DFT results

Compound & Symmetry & Case & Theory & Surface energy [J/m2] \\
\hline
RuRh16Pt7 & Cm & (201) surface & r2SCAN & 2.5 \\